Calculated properties

MnPtS₄ (P2/m)
functional: r2SCAN+rVV10
unit cell volume (6 atoms): 112.9 Å³

CeOPRu (P4/nmm)
functional: PBEsol
cell volume (Z = 2): 124.5 Å³

CrMn₃Se₆ (R3)
functional: r2SCAN
conventional cell volume (hexagonal axes): 626.4 Å³
number of formula units Z: 3

Ca₃Ge₂Mg₃O₂ (Fmm2)
functional: HISS
cell volume (Z = 4): 719.1 Å³

Cs₄PbSb₄Sn₃ (P3m1)
functional: r2SCAN
unit cell volume (12 atoms): 505.6 Å³

La2InSbTe6 (Cm)
functional: rVV10
unit cell volume: 752.3 Å³
number of formula units Z: 2

As₂B₃N (P3m1)
functional: LDA
unit cell volume (6 atoms): 65.99 Å³
volume per atom: 11.00 Å³

TiAl (P4/nmm)
functional: PBEsol
cell volume: 64.28 Å³
number of atoms in the cell: 4